Formula	Space group	Functional	Result
B2 caesium bromide	-	DFT-PBEsol	cell volume 76.32 Å³; number of atoms in the cell 2
Cu4Si2Te5S	Cm, no. 8	DFT-HSE06	cell volume (24 atoms) 592.6 Å³
InCuTiCl6	P312, no. 149	PET-OMAD-S (machine-learned potential)	cell volume 227.6 Å³; number of atoms in the cell 9
Bi2OS2	P4/nmm	MACE-MPA-0+D3(BJ) (machine-learned potential)	cell volume 215.3 Å³; number of formula units Z 2; volume per atom 21.53 Å³
In3Al2GaN6	P31m, no. 157	DFT-r2SCAN	cell volume 157.1 Å³; number of formula units Z 1
RhAuBi3	P21/c	r²SCAN+rVV10	cell volume 511.4 Å³; number of formula units Z 4; volume per atom 25.57 Å³
CsGeI2Br	Pmm2, no. 25	PET-OMat-S (machine-learned potential)	cell volume 204.1 Å³; number of atoms in the cell 5
Sc2InN3	P-3m1, no. 164	DFT-r2SCAN	cell volume 70.76 Å³; number of formula units Z 1; volume per atom 11.79 Å³
Ba5Mg	P-62m	HISS	cell volume (Z = 1) 349.9 Å³
RbTlBr3	P-1	r²SCAN+rVV10	cell volume (Z = 4) 655.2 Å³; volume per atom 32.76 Å³
zinc-blende ZnSe	-	Stillinger-Weber (force field)	cell volume (8 atoms) 182.2 Å³
ZrTiTe4	P2/m, no. 10	rev-vdW-DF2	cell volume 168.7 Å³; number of formula units Z 1; volume per atom 28.12 Å³
PdTeS	C2/m	DFT-r2SCAN	cell volume 270.8 Å³; number of formula units Z 4
MgHg3Zn4S8	R3m, no. 160	DFT-r2SCAN	cell volume (hexagonal axes) 1067 Å³; number of atoms in the cell 48
RbNa2CrO4	I-42m, no. 121	r²SCAN+U	cell volume 248.3 Å³; number of formula units Z 2
Ba6PuO8	Fm-3m, no. 225	DFT-r2SCAN	cell volume (60 atoms) 1292 Å³